r2SCAN+rVV10 gives orthorhombic GaLa2Se in No. 63 an interband ε2 averaged over 800–2500 nm of 25.
r2SCAN gives orthorhombic AlPtSr in No. 57 an interband ε2 averaged over 800–2500 nm of 22.
r2SCAN gives hexagonal Al3RuSc3Si2 in No. 189 an interband ε2 averaged over 800–2500 nm of 23.
r2SCAN predicts that ScRhAs in Pnma has an interband ε2 averaged over 800–2500 nm of 18.